Mg5Ni4Ag (P4/mmm) by r2SCAN meta-GGA -> N(EF) 0.32 per eV per atom
LaZrCu10 (Pmmm) by r2SCAN meta-GGA -> N(EF) 0.68 per eV per atom